DFT results

Q: What does r2SCAN give for K3HoSi2O7 (No. 193) (T = 300 K)?
A: The lattice thermal conductivity within one 100 nm grain (a) is 1.2 W/(m K), the lattice thermal conductivity within one 100 nm grain (b) is 1.2 W/(m K) and the lattice thermal conductivity within one 100 nm grain (c) is 1.4 W/(m K).

Task: estimate the r2SCAN result for SrMg2CrN4 (No. 31) (T = 600 K).
Answer: lattice thermal conductivity within one 100 nm grain (a) 3.3 W/(m K), lattice thermal conductivity within one 100 nm grain (b) 2.0 W/(m K) and lattice thermal conductivity within one 100 nm grain (c) 2.7 W/(m K)

Q: What does r²SCAN+U give for Co2GeO4 (No. 166) (T = 300 K)?
A: The lattice thermal conductivity within one 100 nm grain (a) is 11 W/(m K), the lattice thermal conductivity within one 100 nm grain (b) is 11 W/(m K) and the lattice thermal conductivity within one 100 nm grain (c) is 12 W/(m K).

Task: estimate the r²SCAN+rVV10 result for GaSiAsSe (No. 156) (T = 300 K).
Answer: lattice thermal conductivity within one 100 nm grain (a) 16 W/(m K), lattice thermal conductivity within one 100 nm grain (b) 16 W/(m K) and lattice thermal conductivity within one 100 nm grain (c) 0.90 W/(m K)

Task: estimate the r2SCAN result for K2SbB3O8 (No. 14) (T = 600 K).
Answer: lattice thermal conductivity within one 100 nm grain (a) 1.1 W/(m K), lattice thermal conductivity within one 100 nm grain (b) 0.85 W/(m K) and lattice thermal conductivity within one 100 nm grain (c) 0.75 W/(m K)

Q: What does r2SCAN give for SrYAgSe2S (No. 63) (T = 600 K)?
A: The lattice thermal conductivity within one 100 nm grain (a) is 0.98 W/(m K), the lattice thermal conductivity within one 100 nm grain (b) is 0.46 W/(m K) and the lattice thermal conductivity within one 100 nm grain (c) is 0.65 W/(m K).

Q: What does r2SCAN give for YScSe3 (Pnma) (at 300 K)?
A: The lattice thermal conductivity within one 100 nm grain (a) is 1.5 W/(m K), the lattice thermal conductivity within one 100 nm grain (b) is 1.4 W/(m K) and the lattice thermal conductivity within one 100 nm grain (c) is 1.2 W/(m K).

Q: What does r2SCAN give for Bi2MgZrO6 (R3) (at 300 K)?
A: The lattice thermal conductivity within one 100 nm grain (a) is 1.9 W/(m K), the lattice thermal conductivity within one 100 nm grain (b) is 1.9 W/(m K) and the lattice thermal conductivity within one 100 nm grain (c) is 1.8 W/(m K).

Task: estimate the r2SCAN result for GaAl2P3 (Cc) (at 300 K).
Answer: lattice thermal conductivity within one 100 nm grain (a) 12 W/(m K), lattice thermal conductivity within one 100 nm grain (b) 10 W/(m K) and lattice thermal conductivity within one 100 nm grain (c) 13 W/(m K)

Task: estimate the r2SCAN result for ordered HgSn0.5Si0.5P2 (No. 82) (T = 300 K).
Answer: lattice thermal conductivity within one 100 nm grain (a) 1.1 W/(m K), lattice thermal conductivity within one 100 nm grain (b) 1.1 W/(m K) and lattice thermal conductivity within one 100 nm grain (c) 0.89 W/(m K)

Task: estimate the r2SCAN result for ZnGaAlSe4 (No. 82) (T = 600 K).
Answer: lattice thermal conductivity within one 100 nm grain (a) 2.2 W/(m K), lattice thermal conductivity within one 100 nm grain (b) 2.2 W/(m K) and lattice thermal conductivity within one 100 nm grain (c) 3.0 W/(m K)

Q: What does r2SCAN give for Ba2Cu2HfS5 (No. 12) (T = 300 K)?
A: The lattice thermal conductivity within one 100 nm grain (a) is 1.1 W/(m K), the lattice thermal conductivity within one 100 nm grain (b) is 2.5 W/(m K) and the lattice thermal conductivity within one 100 nm grain (c) is 0.98 W/(m K).

Q: What does r2SCAN give for Na2Si2S5 (No. 63) (T = 300 K)?
A: The lattice thermal conductivity within one 100 nm grain (a) is 0.42 W/(m K), the lattice thermal conductivity within one 100 nm grain (b) is 0.50 W/(m K) and the lattice thermal conductivity within one 100 nm grain (c) is 0.68 W/(m K).

Task: estimate the r2SCAN result for MgScRhO4 (No. 74) (T = 300 K).
Answer: lattice thermal conductivity within one 100 nm grain (a) 15 W/(m K), lattice thermal conductivity within one 100 nm grain (b) 18 W/(m K) and lattice thermal conductivity within one 100 nm grain (c) 12 W/(m K)

Task: estimate the r²SCAN+rVV10 result for Ca5Al2Sb6 (No. 55) (T = 600 K).
Answer: lattice thermal conductivity within one 100 nm grain (a) 0.68 W/(m K), lattice thermal conductivity within one 100 nm grain (b) 0.71 W/(m K) and lattice thermal conductivity within one 100 nm grain (c) 1.1 W/(m K)

Q: What does r2SCAN give for CuGa5Se8 (No. 111) (T = 600 K)?
A: The lattice thermal conductivity within one 100 nm grain (a) is 2.3 W/(m K), the lattice thermal conductivity within one 100 nm grain (b) is 2.3 W/(m K) and the lattice thermal conductivity within one 100 nm grain (c) is 1.4 W/(m K).

Task: estimate the r2SCAN result for ZrSnO4 (No. 119) (T = 300 K).
Answer: lattice thermal conductivity within one 100 nm grain (a) 15 W/(m K), lattice thermal conductivity within one 100 nm grain (b) 15 W/(m K) and lattice thermal conductivity within one 100 nm grain (c) 7.0 W/(m K)

Task: estimate the r²SCAN+rVV10 result for InRhF6 (No. 12) (T = 300 K).
Answer: lattice thermal conductivity within one 100 nm grain (a) 3.2 W/(m K), lattice thermal conductivity within one 100 nm grain (b) 0.93 W/(m K) and lattice thermal conductivity within one 100 nm grain (c) 2.8 W/(m K)

Q: What does r2SCAN give for CuCrHfS4 (Cm) (at 300 K)?
A: The lattice thermal conductivity within one 100 nm grain (a) is 1.2 W/(m K), the lattice thermal conductivity within one 100 nm grain (b) is 3.7 W/(m K) and the lattice thermal conductivity within one 100 nm grain (c) is 2.0 W/(m K).

Task: estimate the r²SCAN+rVV10 result for Ba6TeSe2S3 (No. 12) (T = 300 K).
Answer: lattice thermal conductivity within one 100 nm grain (a) 2.0 W/(m K), lattice thermal conductivity within one 100 nm grain (b) 2.3 W/(m K) and lattice thermal conductivity within one 100 nm grain (c) 2.1 W/(m K)

Task: estimate the r²SCAN+rVV10 result for SrBr2 (No. 62) (T = 300 K).
Answer: lattice thermal conductivity within one 100 nm grain (a) 0.98 W/(m K), lattice thermal conductivity within one 100 nm grain (b) 1.3 W/(m K) and lattice thermal conductivity within one 100 nm grain (c) 1.2 W/(m K)

Task: estimate the r²SCAN+rVV10 result for NdSBr (No. 14) (T = 600 K).
Answer: lattice thermal conductivity within one 100 nm grain (a) 0.67 W/(m K), lattice thermal conductivity within one 100 nm grain (b) 1.1 W/(m K) and lattice thermal conductivity within one 100 nm grain (c) 1.0 W/(m K)

Task: estimate the r2SCAN result for wurtzite-stannite Cu2ZnGeS4 (Pmn21) (at 300 K).
Answer: lattice thermal conductivity within one 100 nm grain (a) 3.7 W/(m K), lattice thermal conductivity within one 100 nm grain (b) 3.0 W/(m K) and lattice thermal conductivity within one 100 nm grain (c) 3.7 W/(m K)

Q: What does r²SCAN+rVV10 give for SrBi2Se4 (No. 166) (T = 300 K)?
A: The lattice thermal conductivity within one 100 nm grain (a) is 2.1 W/(m K), the lattice thermal conductivity within one 100 nm grain (b) is 2.1 W/(m K) and the lattice thermal conductivity within one 100 nm grain (c) is 0.50 W/(m K).

Q: What does r²SCAN+U give for LaFeO3 perovskite (No. 62) (T = 300 K)?
A: The lattice thermal conductivity within one 100 nm grain (a) is 3.0 W/(m K), the lattice thermal conductivity within one 100 nm grain (b) is 3.2 W/(m K) and the lattice thermal conductivity within one 100 nm grain (c) is 3.4 W/(m K).

Task: estimate the r²SCAN+rVV10 result for Rb2PdTe2 (No. 71) (T = 300 K).
Answer: lattice thermal conductivity within one 100 nm grain (a) 2.1 W/(m K), lattice thermal conductivity within one 100 nm grain (b) 0.88 W/(m K) and lattice thermal conductivity within one 100 nm grain (c) 0.83 W/(m K)

Q: What does r²SCAN+U give for CrZrSnO6 (No. 102) (T = 600 K)?
A: The lattice thermal conductivity within one 100 nm grain (a) is 4.0 W/(m K), the lattice thermal conductivity within one 100 nm grain (b) is 4.0 W/(m K) and the lattice thermal conductivity within one 100 nm grain (c) is 3.2 W/(m K).

Task: estimate the r2SCAN result for SrSbAsO6 (No. 149) (T = 300 K).
Answer: lattice thermal conductivity within one 100 nm grain (a) 8.0 W/(m K), lattice thermal conductivity within one 100 nm grain (b) 8.0 W/(m K) and lattice thermal conductivity within one 100 nm grain (c) 3.4 W/(m K)

Q: What does r²SCAN+U give for NiPtGeO6 (P-31c) (at 300 K) (remark: metallic, and in good metals electrons carry most of the heat; the lattice part leaves out scattering by electrons, so may be too high)?
A: The lattice thermal conductivity within one 100 nm grain (a) is 8.3 W/(m K), the lattice thermal conductivity within one 100 nm grain (b) is 8.3 W/(m K) and the lattice thermal conductivity within one 100 nm grain (c) is 4.6 W/(m K).

Q: What does r2SCAN give for Ba2Bi2O7 (No. 74) (T = 600 K)?
A: The lattice thermal conductivity within one 100 nm grain (a) is 1.4 W/(m K), the lattice thermal conductivity within one 100 nm grain (b) is 1.5 W/(m K) and the lattice thermal conductivity within one 100 nm grain (c) is 1.2 W/(m K).

Q: What does r2SCAN give for Li6ZnO4 (No. 137) (T = 300 K)?
A: The lattice thermal conductivity within one 100 nm grain (a) is 4.2 W/(m K), the lattice thermal conductivity within one 100 nm grain (b) is 4.2 W/(m K) and the lattice thermal conductivity within one 100 nm grain (c) is 4.6 W/(m K).

Task: estimate the r2SCAN result for K2Mg(H2P2O7)2·2H2O (No. 2) (T = 300 K).
Answer: lattice thermal conductivity within one 100 nm grain (b) 1.1 W/(m K)